Computed values

r2SCAN gives B24CSi [P-4n2] a volume of the conventional unit cell (Z = 2) of 391.6 Å³.

PBE+U gives Co2SO5 [C2] a unit-cell volume (32 atoms) of 414.4 Å³ and a volume per atom of 12.95 Å³.

TPSS predicts that ordered Sn0.25Ge0.75 [P-4m2] has a unit cell volume of 106.6 Å³, a number of atoms in the cell of 4 and a volume per atom of 26.66 Å³.

r2SCAN predicts that GaPSZn [R3m] has a unit cell volume (hexagonal axes) of 239.9 Å³ and a number of formula units Z of 3.

MACE-MPA-0 (machine-learned potential) predicts that C4Hf3Mo2N2Ti [C2] has a unit cell volume of 271.5 Å³ and a number of formula units Z of 2.

r2SCAN gives Bi3Zr5 [P6_3/mcm] a unit cell volume of 383.0 Å³ and a number of formula units Z of 2.

r2SCAN predicts that Cd6HgSe5Te2 [R3m] has a unit cell volume (hexagonal axes) of 1290 Å³, a number of atoms in the cell of 42 and a volume per atom of 30.70 Å³.

r2SCAN gives BaNiO5Y2 [Immm] a unit cell volume of 245.3 Å³ and a number of atoms in the cell of 18.